TiSnF6 [P1, #1] | r2SCAN meta-GGA | formation energy from the elements: -3.19 eV/atom
rubidium hexaiodostannate [P21/c, #14] | rSCAN (remark: doubtful: it includes the strain energy of another functional's geometry) | formation energy from the elements: -1.16 eV/atom
Y3Au3Ag3AlGa2 [Imm2, #44] | DFT (PBEsol) | formation energy from the elements: -0.55 eV/atom
Hg7S2Se2Te3 [R3m, #160] | r2SCAN+SOC (remark: doubtful: it includes the strain energy of another functional's geometry) | formation energy from the elements: -0.22 eV/atom